Calculated properties

r2SCAN+rVV10 predicts that Ag5SbPON [P21] has a unit cell volume of 300.4 Å³, a number of formula units Z of 2 and a volume per atom of 16.69 Å³. DFT-PBEsol gives Ir9Co2Rh [No. 123] a conventional cell volume (12 atoms) of 161.1 Å³. Stillinger-Weber (force field) gives ordered Cd0.8Zn0.2Te [No. 44] a volume of the conventional unit cell of 655.6 Å³, a number of atoms in the cell of 20 and a volume per atom of 32.78 Å³. revPBE gives inverse spinel Fe2MgO4 [No. 74] a unit cell volume (28 atoms) of 303.5 Å³. DFT-PBE gives In3Y2BP6 [No. 8] a unit cell volume of 577.5 Å³ and a number of atoms in the cell of 24. DFT-r2SCAN predicts that MnP2 [No. 58] has a conventional cell volume of 81.42 Å³ and a number of atoms in the cell of 6. PET-MAD-S 1.6 (machine-learned potential) gives Ca2SSe [R3m] a volume of the conventional unit cell (hexagonal axes) of 299.0 Å³ and a number of formula units Z of 3. PBE+U gives GdRh6Si4 [P-6m2] a volume of the unit cell (11 atoms) of 162.1 Å³. DFT-PBE predicts that Co2Ir [No. 156] has a volume of the unit cell of 74.39 Å³, a number of formula units Z of 2 and a volume per atom of 12.40 Å³. MACE-MPA-0+D3(BJ) (machine-learned potential) predicts that AgCuS4O10 [No. 2] has a volume of the conventional unit cell of 241.5 Å³ and a number of atoms in the cell of 16. SevenNet-l3i5 (machine-learned potential) gives HfSiO4 [R-3m] a volume of the conventional unit cell (hexagonal axes, Z = 6) of 839.6 Å³. DFT-r2SCAN predicts that AgCaGeSi2 [No. 107] has a volume of the conventional unit cell (10 atoms) of 195.8 Å³.